DFT results

Task: estimate the PBEsol result for monoclinic Mg2C3 (C2/m, #12).
Answer: formation energy 0.20 eV per atom
Experiment gives Mg2C3 (Pnnm) a formation enthalpy of 80 kJ/mol (298 K).

Q: What does r2SCAN give for orthorhombic AuNiFe (Imm2, #44)?
A: The formation energy is 0.01 eV per atom.